Calculated properties

fluorite-type PtSn2 in Fm-3m, #225; r²SCAN; highest phonon energy ħω_max: 22 meV
Li2RhSi2 in R-3m, #166; r²SCAN; mean Li Bader volume: 3.0 Å3; mean Rh Bader volume: 21.4 Å3; mean Si Bader volume: 17.2 Å3
C6H8O4Zn in P2/c; r2SCAN+rVV10; calculated min. direct gap: 5.52 eV
PtB in P-3m1, #164; r²SCAN; (ρλ)_max (worst transport axis): 96.5 ×10⁻¹⁶ Ω m²
P63/mmc Al5C3N(0001)/Fd-3m Ge(111) stack, fit 2; r2SCAN+rVV10; work of interfacial separation: 0.961 J m-2; shortest interatomic distance across the interface: 2.18 Å; interfacial dipole: -1.48 eV
amorphous Si0.52C0.48 (2.292 g/cc); r2SCAN with HSE06's shift (remark: a learned potential made the glass; this method failed a lab check: refractive index); RI at 633 nm: 2.907
Ag2CdSiTe4 in I-42m, #121, tellurium-on-cadmium antisite defect; r2SCAN+rVV10 with HSE06 band edges; (+1/0) level relative to the valence band maximum: 0.08 eV; (+1/0) level's depth below the conduction band minimum: 1.03 eV; (0/-1) level relative to the valence band maximum: 0.79 eV; (0/-1) level's depth below the conduction band minimum: 0.32 eV; (-1/-2) level relative to the valence band maximum: 1.02 eV; (-1/-2) level's depth below the conduction band minimum: 0.09 eV
Ti4IrPd3 in P4/mmm, #123; r²SCAN; mean atomic volume: 15.3 Å3/atom